Within r2SCAN+rVV10, TaSi2(10−11) with an Ir(111) overlayer is found to have an interface spacing of 1.70 Å. Pt on the In site (PtIn) in melt-quenched amorphous InGaZnO4 was studied in hybrid DFT (HSE06) (remark: this method failed its lab check; a learned potential made the glass), where its site-to-site standard deviation of the ε(+1/0) transition level relative to the valence band maximum equals 0.61 eV, its site-to-site standard deviation of the ε(0/-1) transition level relative to the valence band maximum equals 0.39 eV and its site-to-site standard deviation of the ε(-2/-3) transition level relative to the valence band maximum equals 0.34 eV. Within TASK, CoCu2In (No. 123) (remark: doubtful: the run may have ended in a false, metastable or unconverged electronic or spin state) is found to have a density of states within about 0.2 eV of the Fermi energy of 0.398 states/eV per atom and an average electron speed at the Fermi level of 4.232 10⁵ m/s. Within DFT (r2SCAN), Tm2Ni12P7 (P-6) is found to have a modulus of rigidity of 78.2 GPa, a Young's modulus (Y) of 206 GPa, a Poisson ratio (ν) of 0.32, a density of 8.27 g/cm³, a B of 190 GPa and an A^U of 0.02. Holes in Ag2CdSiS4 (Pmn21) was studied in HSE06 with spin–orbit coupling, where its thermopower at 600 K for a doping level of 1e+18 cm⁻³ equals 623 μV K⁻¹, its thermopower at 600 K for a doping level of 1e+19 cm⁻³ equals 426 μV K⁻¹, its thermopower at 600 K for a doping level of 1e+20 cm⁻³ equals 238 μV K⁻¹ and its thermopower at 600 K for a doping level of 1e+21 cm⁻³ equals 95 μV K⁻¹. BaMg2Bi2 (No. 164) was studied in r2SCAN shifted to the HSE06 gap with spin–orbit coupling, where its refractive index perpendicular to the c axis at 589 nm equals 4.21 and its c-axis refractive index at 589 nm equals 3.71. Within DFT (r2SCAN), MgCr4S8 (No. 166) (remark: metallic, and in good metals electrons carry most of the heat) is found to have a B/G of 1.77, a speed of sound (longitudinal) of 5.57 km s⁻¹, a shear sound velocity of 3.16 km s⁻¹, a mean acoustic wave velocity of 3.52 km s⁻¹, a Debye temperature θD of 397 K and a minimum lattice thermal conductivity κ_min of 0.95 W m-1 K-1. Within PET-MAD-S 1.6 (machine-learned potential), Ti3WAl2 (P4/mmm) is found to have a lowest zone-center optical phonon frequency (negative if imaginary) of 136.3 1/cm. ZnInCrS4 (No. 74) was studied in r2SCAN and PBEsol+U, where its frequency ω of the strongest infrared-active mode equals 296 1/cm, its intensity of the strongest infrared line equals 632 km/mol, its total intensity of the IR-active modes equals 2342 km/mol and its highest polar LO phonon frequency equals 378 1/cm. Sr2MgIr3As4 (P-4m2) was studied in DFT (r2SCAN), where its density of electronic states at εF equals 0.48 per eV per atom. N-type carriers in La2HfN2S2 (No. 139) was studied in r2SCAN with spin–orbit coupling (remark: The undoped crystal's own electrons and holes change the coefficient by 10 μV/K or more up to 10¹⁸ per cm³ at 900 K, and the second set's often at heavier doping and lower temperature too. Those values hang on the gap, and on giving electrons and holes the same relaxation time. r2SCAN usually makes a gap too narrow. HSE06 gives these bands a gap of 1.62 eV), where its largest ratio of power factor to scattering time at room temperature equals 8.0 ×10¹⁰ W/(m K² s), its largest ratio of power factor to scattering time at 600 K equals 24 ×10¹⁰ W/(m K² s) and its largest ratio of power factor to scattering time at 900 K equals 46 ×10¹⁰ W/(m K² s). Within DFT (r2SCAN), Ti3PdZn2 (P4mm) is found to have an average Bader charge of Ti of 0.92 e, an average Bader charge of Pd of -1.12 e and an average Bader charge of Zn of -0.75 e.